- manganese dioxide (Pbcn): a study of an altermagnet's splitting in HSE06 (with r²SCAN+U's k-mesh correction) (remark: from a coarse k-mesh) average altermagnetic spin splitting (HSE06) 0.057 eV
- nickel pyrovanadate (C2/c): HSE06 average altermagnetic spin splitting (HSE06) 0.055 eV